formula	space group	functional	remark	result
Ho2CsTe3	R3m, No. 160	DFT (PBEsol)	4f moments left out	total spin moment 0.00 μB/formula unit
TiSmGe	I4/mmm, No. 139	r2SCAN meta-GGA	4f moments left out	total magnetic moment 1.96 μB/formula unit
CoSc3	Immm, No. 71	r2SCAN meta-GGA	-	total spin moment 0.13 μB/formula unit
Co6VTiN2	Fm-3m, No. 225	DFT (PBEsol)	another spin order may be lower	total magnetic moment 7.12 μB per formula unit
MnLa2SrO6	Pnma, No. 62	r2SCAN+U	the magnetic order is undecided	net moment 0.00 μB/formula unit
Pd2Co3Ge3	P3m1, No. 156	r2SCAN+rVV10	another spin order may be lower	magnetic moment per formula unit 4.62 μB
Fe8Co7Ni	P4/mmm	r2SCAN+rVV10	-	total magnetic moment 37.29 μB/formula unit
Pa8ThLa	P4/nmm, No. 129	r2SCAN meta-GGA	the magnetic order is undecided	total spin moment per formula unit 0.23 μB
Ta3SrAg3O10	Fmm2, No. 42	DFT (PBE)	-	total spin moment 0.00 μB per formula unit
AgCu2PS4	Pmn21	r2SCAN meta-GGA	-	total magnetic moment 0.00 μB per formula unit
Ag2Cu2Te3I2	P-3m1	r2SCAN+rVV10	-	magnetic moment per formula unit 0.00 μB
Cu3Co4Ru	Pmmm, No. 47	DFT (PBEsol)	another spin order may be lower	total magnetic moment 7.56 μB per formula unit
Li3CaMg2Ge3	P-4m2	r2SCAN meta-GGA	-	total spin moment per formula unit 0.00 μB
ReW2B2	P4/mnc, No. 128	r2SCAN meta-GGA	-	total spin moment 0.00 μB/formula unit
Bi2MnRb4	C222_1, No. 20	DFT (PBE)	-	magnetic moment per formula unit 0.00 μB
Ir9FeCr2	P4/mmm, No. 123	r2SCAN meta-GGA	-	total magnetic moment per formula unit 5.81 Bohr magnetons
ZnHg2MgTe4	I-42m, No. 121	r2SCAN+rVV10	-	total magnetic moment 0.00 μB/formula unit
RuScBa2O6	Fm-3m, No. 225	r2SCAN meta-GGA	not the ground state	magnetic moment 3.0 μB per formula unit
Mn10Tb3Na23O36	P1, No. 1	r2SCAN+U	4f moments left out; the magnetic order is undecided	net moment 0.00 μB/formula unit
wurtsalt ZrZnN2	-	r2SCAN+rVV10	-	total magnetic moment per formula unit 0.00 μB
Al3FeB6O15	R3, No. 146	r2SCAN meta-GGA	another spin order may be lower	total magnetic moment per formula unit 5.0 μB
V2RuO6	P-1, No. 2	r2SCAN+U	-	magnetic moment per formula unit 1.93 μB
CaNi8Co3P8O32	P1, No. 1	r2SCAN+U	the magnetic order is undecided	total spin moment per formula unit 7.00 μB
CuMn3F8	C2/m	r2SCAN+U	-	net magnetic moment 14.00 μB per formula unit